When LaRuRhP₂ (space group No. 129) is calculated with r²SCAN, the unit-cell volume is 178.8 Å³ and the number of formula units Z is 2.

When CaLaBr₄ (space group No. 15) is calculated with r²SCAN+rVV10, the unit-cell volume (Z = 4) is 717.6 Å³ and the volume per atom is 29.90 Å³.

We ran MACE-MPA-0 (machine-learned potential) on Pt₅ZnAs (space group No. 123) and found that its unit-cell volume (7 atoms) is 111.5 Å³.

When Mg₂SbSe₂ (space group No. 194) is calculated with r²SCAN+D3(BJ), the unit-cell volume is 248.9 Å³ and the number of atoms in the cell is 10.

We ran SOGGA on CuPdAs (space group No. 216) and found that its unit-cell volume is 187.4 Å³ and its number of atoms in the cell is 12.

We ran optB88-vdW on ordered Hf₀.₇₅Zr₀.₂₅ (space group No. 25) and found that its unit-cell volume is 89.40 Å³, its number of atoms in the cell is 4 and its volume per atom is 22.35 Å³.

When LiAu₂Zn₂ (space group No. 12) is calculated with r²SCAN, the unit-cell volume is 151.1 Å³ and the number of atoms in the cell is 10.

We ran PBEsol on NaLi₃PbO₄ (space group No. 2) (remark: doubtful: a reported test of magnetic order or of stability may not show what is said of it) and found that its unit-cell volume (18 atoms) is 199.6 Å³.

When PdCuGa₂ (space group No. 225) is calculated with AM05, the unit-cell volume (16 atoms) is 219.5 Å³ and the volume per atom is 13.72 Å³.

When InBNP (space group No. 187) is calculated with PBE+D2, the unit-cell volume (Z = 1) is 65.43 Å³.

When ZnPSeS2 (space group C2/m) is calculated with rVV10, the unit-cell volume is 435.7 Å³, the number of atoms in the cell is 20 and the volume per atom is 21.78 Å³.

We ran optB86b-vdW on Ga₂Sb (space group No. 194) and found that its unit-cell volume (6 atoms) is 133.2 Å³.

When KW₂O₅(AsO₄) (space group No. 19) is calculated with r²SCAN, the unit-cell volume (Z = 4) is 773.2 Å³.

When Ac₂NOCl (space group No. 156) is calculated with PBEsol, the unit-cell volume (5 atoms) is 113.0 Å³.

When TiNiCo₂ (space group No. 123) is calculated with MACE-MPA-0 (machine-learned potential), the unit-cell volume (4 atoms) is 47.04 Å³.

When U₃Np₂P₂ (space group No. 12) is calculated with r²SCAN, the unit-cell volume is 276.2 Å³ and the number of atoms in the cell is 14.

We ran r²SCAN on high-temperature LaIr₂Si₂ and found that its unit-cell volume is 176.0 Å³ and its number of formula units Z is 2.

We ran PET-MAD-S 1.6 (machine-learned potential) on AuIn₂Sn₂Sb (space group No. 160) and found that its unit-cell volume (hexagonal axes) is 494.4 Å³ and its number of atoms in the cell is 18.

We ran r²SCAN+rVV10 on Ra₂PbF₆ (space group No. 139) and found that its unit-cell volume (18 atoms) is 357.1 Å³ and its volume per atom is 19.84 Å³.

When LiFe₂F₆ (space group No. 65) is calculated with r²SCAN+U, the unit-cell volume (36 atoms) is 409.7 Å³ and the volume per atom is 11.38 Å³.

We ran HISS on HfAl₈ (space group No. 139) and found that its unit-cell volume (Z = 2) is 300.9 Å³ and its volume per atom is 16.72 Å³.

When Ba2SrTi3O9 (space group Amm2) is calculated with MACE-MPA-0 (machine-learned potential), the unit-cell volume is 392.3 Å³, the number of formula units Z is 2 and the volume per atom is 13.08 Å³.

When GaAl₂P₃ (space group No. 156) is calculated with PET-OMat-S (machine-learned potential), the unit-cell volume (Z = 1) is 125.3 Å³.

When tantalum phosphide (TaP) (space group No. 187) is calculated with PBEsol, the unit-cell volume (Z = 1) is 30.92 Å³.

When PaOI₃ (space group No. 12) is calculated with r²SCAN+rVV10, the unit-cell volume is 695.6 Å³ and the number of formula units Z is 4.

When ordered Al₀.₇₅Ga₀.₂₅N (space group No. 156) is calculated with CHGNet 0.3.0 (machine-learned potential), the unit-cell volume (16 atoms) is 174.0 Å³ and the volume per atom is 10.88 Å³.

We ran PBE+U on SrGdSi₄N₇ (space group No. 186) and found that its unit-cell volume is 319.5 Å³ and its number of formula units Z is 2.

We ran revPBE+D3(BJ) on rock-salt mercury oxide and found that its unit-cell volume is 117.3 Å³ and its number of formula units Z is 4.

When magnesium metatitanate (MgTiO₃) (space group No. 160) is calculated with PBEsol+U, the unit-cell volume (hexagonal axes, Z = 3) is 175.1 Å³.

We ran r²SCAN on Rh₂CuGe (space group No. 225) and found that its unit-cell volume is 208.8 Å³ and its number of atoms in the cell is 16.

We ran r²SCAN+U on Sr₆CaMn₄O₁₃ (space group No. 4) and found that its unit-cell volume is 661.9 Å³, its number of formula units Z is 2 and its volume per atom is 13.79 Å³.

We ran LDA on ZrMo₃Se₅Te₃ (space group No. 156) and found that its unit-cell volume (Z = 1) is 265.6 Å³.